Simulation summary

formula & symmetry & case & theory & tensile surface stress τ averaged over in-plane directions [N/m] \\
\hline
CrNbP & Pnma & (210) surface plane, terminated by P over Nb & DFT-r2SCAN & 1.1 \\
Mg$_2$NbRh$_3$ & P$\bar{3}$m1 & (10$\bar{1}$2) surface plane, terminated by Mg$_2$NbRh$_3$ over Mg$_2$NbRh$_3$ & DFT-r2SCAN & 1.9 \\
CaSn4Te5 & I4/mmm & (112) surface, ending in half a plane of CaTe over SnTe & r2SCAN+rVV10 & -0.1 \\
CsSbSe$_2$ & P2$_1$/c & (110) surface plane, terminated by CsSe over SbSe & r2SCAN+rVV10 & 0.1 \\